## hexagonal InNiSm [#189]
r2SCAN results
50 K vibrational entropy: 18.0 J/(mol K)
100 K vibrational entropy: 51.6 J/(mol K)
200 K vibrational entropy: 97.5 J/(mol K)
298 K vibrational entropy: 126.3 J/(mol K)
600 K vibrational entropy: 177.9 J/(mol K)
1000 K vibrational entropy: 216.0 J/(mol K)

## CaCoIrAs2 [I-4m2]
r2SCAN results
E above hull: 98 meV per atom
cohesion energy: 4.54 eV per atom
electronic density of states at the Fermi level N(E_F): 0.35 per eV per atom
bare Sommerfeld coefficient: 4.15 mJ/(mol K²)
mass per unit volume: 8.29 g/cc
E_form (SOC): -0.593 eV per atom

## tetragonal MnSrPF [#129]
r2SCAN results
50 K vibrational entropy: 8.4 J/(mol K)
100 K vibrational entropy: 32.4 J/(mol K)
200 K vibrational entropy: 80.0 J/(mol K)
298 K vibrational entropy: 114.8 J/(mol K)
600 K vibrational entropy: 180.8 J/(mol K)
1000 K vibrational entropy: 231.2 J/(mol K)

## AgCrP2S6 [P-31c]
harmonic phonons (r²SCAN+rVV10, with PBEsol+U's Born charges) results
ratio of upper to lower edge energy of the lowest-energy phonon gap with the r2SCAN meta-GGA (taken as 1 if gapless): 1.04
r2SCAN ZPE: 48.5 meV per atom
vib. entropy (298 K, r2SCAN): 271 J/(mol K)
constant-volume heat capacity at 298 K (r2SCAN, harmonic approximation): 213 J/(mol K)

## tetragonal SnLa2O [#129]
r²SCAN+rVV10 results
E above hull: 0.0 meV per atom
cohesion energy: 5.81 eV per atom
electronic density of states at the Fermi level N(E_F): 0.27 per eV per atom
bare Sommerfeld coefficient: 2.56 mJ/(mol K²)
mass per unit volume: 6.51 g/cc
E_form (SOC): -2.120 eV per atom

## rhombohedral PdPtGe2Si2 [#166]
PBEsol+DMFT results
electronic specific-heat coefficient γ: 5.208 mJ/(mol K²)

## trigonal ScYCTe [#164]
r2SCAN results
E above hull: 66 meV per atom
cohesion energy: 5.54 eV per atom
electronic density of states at the Fermi level N(E_F): 0.14 per eV per atom
bare Sommerfeld coefficient: 1.28 mJ/(mol K²)
mass per unit volume: 5.58 g/cc
E_form (SOC): -1.027 eV per atom

## NiPt [Pmma]
PBEsol+DMFT results
electronic specific-heat coefficient γ: 17.748 mJ/(mol K²)
measured: Pt0.5Ni0.5 (alloy, disordered fcc, Fm-3m): Sommerfeld coefficient = 12.81 mJ/(mol K²) (polycrystal, disordered, low-temperature specific heat)

## tetragonal Ag3Fr4F10 [#139]
r2SCAN results
E above hull: 17 meV per atom
electronic density of states at the Fermi level N(E_F): 0.22 per eV per atom
bare Sommerfeld coefficient: 8.7 mJ/(mol K²)
mass per unit volume: 7.06 g/cc
E_form (SOC): -2.125 eV per atom

## orthorhombic Pt4Co3Mn [#51]
r2SCAN results
E above hull: 61 meV per atom
cohesion energy: 5.27 eV per atom
electronic density of states at the Fermi level N(E_F): 0.54 per eV per atom
bare Sommerfeld coefficient: 10.16 mJ/(mol K²)
mass per unit volume: 15.36 g/cc
E_form (SOC): -0.243 eV per atom

## K2Si4O9 [P63/m]
r2SCAN results
50 K vibrational entropy: 14 J/(mol K)
100 K vibrational entropy: 58 J/(mol K)
200 K vibrational entropy: 153 J/(mol K)
298 K vibrational entropy: 238 J/(mol K)
600 K vibrational entropy: 438 J/(mol K)
1000 K vibrational entropy: 612 J/(mol K)
measured: K2Si4O9 (phase not stated): standard entropy = 265.7 J/(mol K) (298 K)

## melt-quenched amorphous Co0.49Fe0.23Ta0.15Nb0.13
r2SCAN results
remark: a learned potential made the glass; some cells are partly ordered
S_vib at T = 300 K: 3.90 k_B per atom
E_ZPE: 33.0 meV per atom